Tm6ReO12 (space group R-3); r2SCAN and HSE06; electronic part of the relative permittivity (ε_el): 4.17; ε_ion: 15.5; RI: 2.04; Δn: 0.059; normal-incidence reflectance below the band gap: 0.117; α_el: 29.8 Å³ per formula unit
BaB2S4 (space group Cccm); HSE; calculated E_g (direct): 3.52 eV; calculated E_g (with SOC): 3.31 eV
NdOsSi3 (space group I4mm); r²SCAN; Nd 5d orbital occupancy per atom: 2.3; occupied Nd 5d band centre relative to E_F: -3.01 eV; Os 5d orbital occupancy per atom: 7.3; occupied Os 5d band centre relative to E_F: -2.99 eV; Si 3p orbital occupancy per atom: 2.6; occupied Si 3p band centre relative to E_F: -3.81 eV
Mn14FeCo (space group P4/mmm); r2SCAN + SOC; orbital moment of Co for c-axis magnetisation: 0.053 Bohr magnetons; orbital magnetic moment of cobalt with spins along [110]: 0.048 Bohr magnetons